Computed values

[PET-OMat-S (machine-learned potential)] LaNiO3 in Pm-3m: volume of the conventional unit cell (5 atoms) = 57.51 Å³
[r²SCAN] Al4P3As in Cm: unit-cell volume (16 atoms) = 337.7 Å³
[DFT-LDA] HfTi2C in Cmmm: cell volume (Z = 2) = 117.8 Å³, volume per atom = 14.72 Å³
[r²SCAN] BaMg2S3 in Immm: conventional cell volume = 277.8 Å³, number of formula units Z = 2